Compound & Space group & Theory & Density [g/cm³] & Energy above competing phases [meV/atom] & Cohesive energy [eV/atom] \\
\hline
trigonal calcium metavanadate & P$\bar{3}$ & r2SCAN & 3.68 & 97 & 5.88 \\